DFT results

[GFN1-xTB (tight binding)] luzonite-type InGa3P4 [P-43m]: volume of the unit cell = 185.1 Å³, number of formula units Z = 1